Calculations on Hf6NO in P-3, trigonal with OFR2 yield a density of states within about 0.4 eV of the Fermi level of 0.523 states/eV per atom.
Calculations on HgSb2 in P-3m1, trigonal with HSE06 yield a density of states within about 0.4 eV of the Fermi level of 0.273 states/eV per atom.
With BEEF-vdW, we obtain for a Pd atom occupying an Ag lattice site in AgInGa5 in P4/mmm, tetragonal (1 of 8 replaced) a density of states within about 0.4 eV of the Fermi level of 0.375 states/eV per atom.
Calculations on a neutral Si vacancy (4-fold site) in Ca2Ni4InSi3 in P-4m2, tetragonal (30-site supercell) with PBEsol yield a density of states within about 0.4 eV of the Fermi level of 0.585 states/eV per atom.
Calculations on PtPdSb4 in R-3m, rhombohedral with r2SCAN yield a density of states within about 0.4 eV of the Fermi level of 0.326 states/eV per atom and an energy relative to the P4/mmm order of 1.331 meV/atom.
Calculations on TaNiCo4 in F-43m, cubic with r2SCAN yield a density of states within about 0.4 eV of the Fermi level of 1.077 states/eV per atom, a spin polarisation near the Fermi level of -59.43 %, a highest zone-centre vibration of the computed cell of 393.5 cm⁻¹ and a largest spin moment on one atom of 1.746 μB.
Calculations on Mo2RuIr5Al4 in I4/mmm, tetragonal (uniaxial strain ∥ [100]: +0.8%) with optB88-vdW yield a density of states within about 0.4 eV of the Fermi level of 0.324 states/eV per atom.
Calculations on BaNiPdP4 in I-4m2, tetragonal with r2SCAN (remark: doubtful: the k-mesh, or the interpolation on it, may be too coarse) yield a density of states within about 0.4 eV of the Fermi level of 0.337 states/eV per atom.
With HSE06, we obtain for Pd3PtNi6 in Pm, monoclinic (ordering with Pm symmetry, 54% of pairs unlike) a density of states within about 0.4 eV of the Fermi level of 0.287 states/eV per atom, a spin polarisation near the Fermi level of -22.85 % and a largest spin moment on one atom of 1.319 μB.
With SG4, we obtain for As10Te3 in R-3m, rhombohedral a density of states within about 0.4 eV of the Fermi level of 0.183 states/eV per atom.
With r2SCAN+rVV10, we obtain for SnIr2O6 in C2/m, monoclinic a density of states within about 0.4 eV of the Fermi level of 0.551 states/eV per atom.
With PBEsol, we obtain for a neutral Co vacancy in CoNiAs in P-62m (27-atom cell) a density of states within about 0.4 eV of the Fermi level of 0.716 states/eV per atom.